DFT results

Formula & Space group & Case & Functional & Remark & Result \\
\hline
Ti3PoCl7 & P3m1 & - & r2SCAN+U+rVV10 & - & occupation n_3d per Ti atom 2.5; Ti 3d-band center vs. VBM (occupied states) -2.41 eV; occupation n_6p per Po atom 4.3; Po 6p-band center vs. VBM (occupied states) -1.21 eV; occupation n_3p per Cl atom 5.4; Cl 3p-band center vs. VBM (occupied states) -3.91 eV \\
TlCs2Cl3 & Immm & - & r2SCAN & - & lowest optical phonon frequency at Γ (imaginary shown as negative) -48.08 cm⁻¹ \\
ordered Bi2Te0.5S2.5 & C2/m & - & HSE06+SOC & - & ratio of electrical conductivity to relaxation time at 300 K without doping 0.0054 ×10¹⁸ per Ω m s; ratio of electrical conductivity to relaxation time at 600 K without doping 0.45 ×10¹⁸ per Ω m s; ratio of electrical conductivity to relaxation time at 900 K without doping 2.4 ×10¹⁸ per Ω m s \\
Ga2MgSe2S2 & R-3m & N substituting for S & r2SCAN+rVV10 with HSE06 band edges & further charges may be stable & N_unpaired (q = 0) 1; N_unpaired (q = -1) 0.00 \\
ordered Mg0.2Cd0.8Te & I-4 & - & HSE06 & - & computed energy gap 1.9 eV \\
Fm-3m Al(100) on I-42d CuPN2(110), fit 3 & - & - & r2SCAN+rVV10 & this method failed a lab check: work of separation & work of separation (WoS) 2.07 J m-2 \\
Bi2B8O15 (1 0 1) & P-1 & terminated by B over a half-occupied layer of O, a half-occupied layer of B, a half-occupied layer of O, O and O & r2SCAN & - & computed forbidden gap width at the crystal surface 4.20 eV \\
RbCeS2Cl & P21/m & - & r2SCAN+rVV10 shifted to the HSE06 gap & - & static refractive index n(0) 2.16; electronic dielectric constant 4.68; refractive index at a wavelength of 589 nm 2.40; static electronic birefringence 0.367; birefringence value (Δn) at λ = 589 nm 0.569; E_onset (direct absorption, α = 1/μm) 2.57 eV \\